DFT results

| formula | space group | functional | result |
|---|---|---|---|
| tetragonal SrPt₂CuGa | I4̄m2 | r2SCAN | cell volume (10 atoms) 193.7 Å³; volume per atom 19.37 Å³ |
| monoclinic MgGeO₃ | C2/m | rigid-ion Morse (force field) | volume of the conventional unit cell 221.5 Å³; number of atoms in the cell 20 |